| compound | space group | theory | net magnetic moment μ [μB/atom] |
|---|---|---|---|
| NiNb4S8 | P63/mmc | DFT-r2SCAN | 0.13 |
| tetragonal SnAg6Mg | P4/mmm | DFT-r2SCAN | 0.00 |